Simulation summary

At the r²SCAN level, CaPd₈Zn₄ in I4/mmm, no. 139 shows a volume of 16 Å³ per atom.
According to HSE06, Rb₃MgF₆ in I4/m, no. 87 has a largest absolute integrated magnetization in any F atomic sphere of 0.25 μ_B.
According to r²SCAN, ferroelectric tin thiohypodiphosphate has a bulk modulus B of 15 GPa.
According to r2SCAN+DMFT at 600 K with J = 0 eV, paramagnetic, bilayer Ruddlesden-Popper Sr₃Mo₂O₇ (j: 0.0, double counting: following, bands: r2scan, kelvin: 600) has a paramagnetic DMFT band gap of 0.0 eV, a DMFT quasiparticle mass enhancement m*/m_b of 1.35, a linear specific-heat coefficient γ (DMFT, per f.u.) of 25.3 mJ/(mol K²), a max. long-lived local moment m_z (DMFT, PM phase) of 0.26 μ_B and a largest DMFT instantaneous on-site magnetic moment (z component) of 1.532 μ_B.
According to r²SCAN, Hf2Ta in P-3m1 has a formation energy from the elements of 0.2 eV per atom.
At the r²SCAN level, Pd₆CuSn₂ in P4₂/mnm, no. 136 shows a resistivity × MFP, worst axis of 13.1 ×10⁻¹⁶ Ω m².
At the r²SCAN level, recoil-free γ-ray resonance absorption by iridium-193 in Y₂NbIr₄Ge₃ in P-4m2, no. 115 shows an average isomer shift relative to Ir metal of 0.39 mm/s.
At the HSE06 level, Be4RuGe in F-43m (remark: doubtful: it includes the strain energy of another functional's geometry) shows a formation energy from the elements of -0.3 eV per atom.
According to r²SCAN, La₆Si₂Bi in Immm, no. 71 has a DOS at E_F of 0.71 per eV per atom.
At the r2SCAN+U level, Fe₃O₂(PO₄)₂ in P2₁/c, no. 14 (at 600 K) shows a percentage ratio of third-order to harmonic forces under classical thermal sampling of 21, a four-phonon percentage of the total scattering rate of heat-carrying phonons of 29 and an off-diagonal contribution to lattice thermal conductivity in percent of 43.
According to r2SCAN with HSE06 band edges, the V_Si defect in BaCa₂MgSi₂O₈ in P-3, no. 147 has an E(+3/+2) - E_VBM of 0.62 eV, an E_CBM - E(+3/+2) of 6.31 eV, an E(+2/+1) - E_VBM of 1.73 eV, an E_CBM - E(+2/+1) of 5.21 eV, an E(+1/0) - E_VBM of 1.90 eV and an E_CBM - E(+1/0) of 5.04 eV.
At the r2SCAN+rVV10 with HSE06 band edges level, a Ru₄Si₃(001) contact to Cs₂O(0001) (remark: this method failed a lab check: a barrier's change between two metals on one substrate) shows an electron barrier height of 1.67 eV and a hole barrier height of 0.60 eV.
According to DD-r2SCANH, In₃Al₄P₄As₃ in R3m, no. 160 (at 3 GPa) has a calculated E_gap of 1.7 eV.
According to r2SCAN with HSE06 band edges, F on Se's site in defect chalcopyrite HgAl2Se4 in I-4 (in the growth that favours it most) has a defect formation energy ΔH_D,q (q = +1, E_F = E_V) of -0.20 eV and a defect formation energy ΔH_D,q (q = -1, E_F = E_V) of 3.45 eV.
According to r²SCAN, Ru3Al2Si in Cmmm (remark: without LO-TO splitting) has an ω_max(Γ) of 366 cm-1.
At the LDA level, MgRh₂Al in P4/mmm, no. 123 shows a lowest ω_opt(Γ) (< 0 if imaginary) of 132.7 cm-1.
At the r²SCAN level, MgCdSnO₄ in Imma, no. 74 shows a bulk modulus B of 142 GPa.
At the PBEsol level, RhCu₄Zn₅ (101) in P4/mmm, no. 123 (8.7 Å film) shows a DOS near E_F (about ±0.2 eV) of 0.378 states/eV per atom.
At the r²SCAN level, CsPbTlCl₆ in P312, no. 149 (remark: without LO-TO splitting) shows an ω_max(Γ) of 240 cm-1.
According to r²SCAN, Zr₂VMn₃ in P6₃/mmc, no. 194 has a bulk modulus B of 78 GPa.
At the r²SCAN level, Sc₆Sn₂Ge in P-62m, no. 189 shows a 4s orbital population per Ge atom (occupied states) of 1.4, a germanium 4s band centre (filled states only, Fermi level at zero) of -9.01 eV, a 4p orbital population per Ge atom (occupied states) of 3.5 and a germanium 4p band centre (filled states only, Fermi level at zero) of -2.74 eV.
According to r²SCAN, MnCoRuSb in F-43m, no. 216 has an elastic modulus c11 of 246 GPa, an elastic modulus c12 of 158 GPa and an elastic modulus c44 of 108 GPa.
At the r²SCAN level, NiTaO₄ (310) in I4₁md, no. 109 (remark: may be polar) shows a γ_surf of 1.1 J/m².
According to r²SCAN, Tm(SeO3)F in P21/c has a splitting of the top two valence bands of 0.00 eV.
According to r²SCAN, In2Ga8Al in P4/mmm has a reflectance at a wavelength of 450 nm of 86 %, a reflectance at a wavelength of 550 nm of 84 %, a reflectance at a wavelength of 633 nm of 82 % and a reflectance at a wavelength of 650 nm of 83 %.
According to PBEsol, Cd₂GePbP₄ in I-4, no. 82 has a volume of 24 Å³ per atom.
At the HSE06 level, AlVO4 in Cmcm shows a formation energy from the elements of -2.7 eV per atom.
According to r2SCAN+rVV10 with HSE06 band edges, a Ti₃AlN(100) contact to MgO(100), fit 2 (remark: this method failed a lab check: a barrier's change between two metals on one substrate) has an electron barrier height of 2.36 eV and a hole barrier height of 4.33 eV.
According to r2SCAN+rVV10 with HSE06 band edges, P-6c2 BaTiSi3O9(0001) on Pbam Pb3O4(110) has a valence band offset E_v(BaTiSi₃O₉) − E_v(Pb₃O₄) of -1.69 eV and a conduction band offset E_c(BaTiSi₃O₉) − E_c(Pb₃O₄) of 1.64 eV.
At the r²SCAN level, Li8LuO6 in R-3 shows a principal EFG component V_zz at the Lu site of -6.44 ×10²¹ V/m², an asymmetry parameter of the electric field gradient at Lu of 0.00, a Lu quadrupolar coupling magnitude of 543 MHz, a highest Lu NQR frequency of 116 MHz, a principal EFG component V_zz at the O site of 0.68 ×10²¹ V/m² and an asymmetry parameter of the electric field gradient at O of 0.90.
At the PET-OMat-S (machine-learned potential) level, Pb2HgSn2S5 in R-3m shows a formation energy from the elements of -0.4 eV per atom.
At the r2SCAN + SOC level, Ni15Zn4Ge in P4/mmm shows a magnetocrystalline anisotropy K of 0.055 MJ/m³, a magnetocrystalline anisotropy energy of 0.0051 meV per magnetic atom, a magnetocrystalline anisotropy field μ₀H_A of 0.42 T, a hardness parameter κ of 0.79, an upper bound on (BH)_max of 22 kJ/m³ and a μ₀M_spin of 0.34 T.